Computed values

Within r²SCAN+rVV10, C14H14OSe (P-1) is found to have an electron mass (at 14° from b) of 2.0 m_e, an electron mass (at 15° from the normal to the bc plane) of 6.6 m_e and an electron mass (at 8° from c) of 16 m_e.
cubic GaCoRuTi (F-43m, #216) was studied in HSE06 (remark: doubtful), where its calculated band gap equals 0.46 eV.
193Ir Mössbauer spectroscopy of tetragonal ZnIr2Mg6 (P4_2/mnm, #136) was studied in r²SCAN, where its isomer shift against Ir metal (Ir) equals 0.51 mm/s.
Within r²SCAN+U shifted to the HSE06 gap, triclinic V3BaO8 (P-1, #2) is found to have an onset of direct absorption at 1 per μm of 2.82 eV, a calculated onset above band gap of 0.16 eV, an onset of direct absorption at 10 per μm of 4.26 eV, a direct absorption at 589 nm of 0.00 per μm and an efficiency of an ideal solar cell 0.5 μm thick by direct absorption of 3.4 %.
V substituting for Pd in L12 PdCu3 (Pm-3m) (1 in 8) was studied in r²SCAN+rVV10, where its substitution energy equals 1.18 eV.
hexagonal AlAuCu6 (P-6m2, #187) was studied in rMS-RPBEl, where its formation energy equals -0.13 eV per atom.
Cu-site Mg (Mg_Cu) in nowackiite (Zn3Cu6As4S12) (site 9b at 0.04 0.59 0, in the growth that favours it most) was studied in r²SCAN with HSE06 band edges (remark: further charges may be stable), where its formation energy with Fermi level at valence band top (charge +1) equals 0.28 eV, its formation energy with Fermi level at valence band top (charge 0) equals 1.32 eV and its formation energy with Fermi level at valence band top (charge -1) equals 2.30 eV.
Within DD-RSH-CAM, monoclinic In4SiO8 (C2/m, #12) is found to have a calculated band gap of 4.17 eV.